Calculated properties

Compound	Symmetry	Functional	Result
ScSi on Si(111), with Au segregation	-	DFT (r2SCAN)	interface energy E_int 0.77 J/m2
Sc(0001) on top of Mn5Si3-type Ti5Si3(10−10)	-	r2SCAN+rVV10	work of interfacial separation per unit area 3.25 J/m2; work of adhesion (capped at twice the metal surface energy) 3.00 J/m2; contact angle 0 °; separation between the metal and substrate slabs 2.04 Å
TmNi2B2C	I4/mmm	DFT (r2SCAN)	B quadrupolar coupling magnitude 1.30 MHz; highest-frequency B NQR line 0.649 MHz; main component V_zz of the EFG tensor at C -1.75 ×10²¹ V/m²; electric field gradient asymmetry η at the carbon nucleus 0.00
Pm-3n V3Sb(110) on Pm-3m Ti3InN(110)	-	r2SCAN+rVV10	interface separation energy 4.65 J/m2; minimum distance across the interface d_min 2.21 Å; work function of V3Sb minus that of Ti3InN 0.344 eV